r2SCAN+rVV10 gives SnXe7I8F56 in C2/m a computed bandgap of 2.56 eV. MS1 predicts that Ti2TaVN2 in P4mm has a computed bandgap of 0.00 eV. r²SCAN predicts that Ca3Pd7Sb4 in C2/m has a computed bandgap of 0.00 eV. WC gives Mg2PtCu in Cmmm (same cell size and shape as Mg2PtPd) a computed bandgap of 0.00 eV. PBEsol+SOC predicts that the (100) surface of CoMnS3 in P21/m (11.3 Å film) has a computed bandgap of 0.00 eV. r2SCAN+rVV10 gives C12H10Cl2N2 in P21/c a computed bandgap of 3.29 eV. HSE06+D3 predicts that BiGaO2S in P4mm has a computed bandgap of 2.42 eV. r²SCAN gives Mo2RhAl9 in P312 a computed bandgap of 0.00 eV. HSE06 gives AuZnAs in F-43m a computed bandgap of 0.00 eV. r2SCAN+U predicts that CoPa4O10 in I4/m has a computed bandgap of 0.00 eV. LDA predicts that the (010) face of TaRh6Pt5 in Cmmm (5.8-Å-thick slab) has a computed bandgap of 0.00 eV. LDA gives TaVPd in P4mm a computed bandgap of 0.00 eV. LDA gives RhCu2Al4 in I4/mmm a computed bandgap of 0.00 eV. HSE06 gives ZrIr2Au in P4/mmm ([001] axis strained uniaxially by -2%) a computed bandgap of 0.00 eV. HSE06 predicts that Hg7Cd8ReTe8S8 in P1 has a computed bandgap of 0.75 eV. r²SCAN gives La2MgNbO6 in R-3 a computed bandgap of 0.87 eV. HSEsol gives In2GeS in I-42d a computed bandgap of 0.68 eV. HSE06 predicts that monoclinic indium germanate has a computed bandgap of 3.89 eV. In the lab, it shows a band gap of 4.43 eV. HSE06 gives IrSbP in P21/c a computed bandgap of 1.43 eV. HSE06 predicts that ScCmSe3 in Cmcm has a computed bandgap of 0.93 eV. TM gives Ti2GaN in R-3m (+0.75% [1-100]/[0001] shear strain) a computed bandgap of 0.00 eV. r²SCAN gives LaNi3PdB in P6/mmm a computed bandgap of 0.00 eV. LC-ωPBE predicts that CsRbSr2P2 in P4mm has a computed bandgap of 6.27 eV. GGA-PBEsol gives Nb2WAl in Fm-3m a computed bandgap of 0.00 eV.